Computed values

r²SCAN run on Rh₃AgZn₄ in P4/mmm finished: nearest neighbours (Rh–Zn) = 2.54 Å, nearest neighbours (Ag–Zn) = 2.74 Å
r²SCAN+rVV10 run on Tl₃TeBr₇ in Cm finished: nearest neighbours (Te–Br) = 2.71 Å, nearest neighbours (Tl–Br) = 2.96 Å
r²SCAN run on Sc₆Ni₁₆Ge₇ in Fm-3m finished: nearest neighbours (Ni–Ge) = 2.36 Å, nearest neighbours (Sc–Ni) = 2.75 Å
r²SCAN run on FeCu₆Zn₁₂ in R-3 finished: nearest neighbours (Fe–Cu) = 2.50 Å, nearest neighbours (Cu–Zn) = 2.51 Å, nearest neighbours (Zn–Zn) = 2.54 Å